| Compound | Symmetry | Functional | Remark | Result |
|---|---|---|---|---|
| RuIr2O7 | C2221, orthorhombic | r²SCAN+rVV10 | the magnetic order is undecided | largest local moment 0.75 Bohr magnetons; saturation magnetic polarisation J_s 0.04 T; magnitude of the spin polarization at the Fermi level 14 %; magnetic energy difference ΔE = E_other − E_FM (lowest-energy other order) -55.9 meV per magnetic atom |
| BaLaSi2 | Cmcm | r2SCAN meta-GGA | - | largest local moment 0.08 Bohr magnetons; saturation magnetic polarisation J_s 0.00 T; magnitude of the spin polarization at the Fermi level 0.00 % |
| Cu3RuO4 | Cmmm, orthorhombic | r2SCAN meta-GGA | - | largest local moment 1.10 Bohr magnetons; saturation magnetic polarisation J_s 0.00 T; magnitude of the spin polarization at the Fermi level 0.00 %; magnetic energy difference ΔE = E_other − E_FM (lowest-energy other order) -8 meV per magnetic atom |
| MgVBe2 | Pmm2 | r2SCAN meta-GGA | the magnetic order is undecided | largest local moment 1.96 Bohr magnetons; saturation magnetic polarisation J_s 0.00 T; magnitude of the spin polarization at the Fermi level 0.00 % |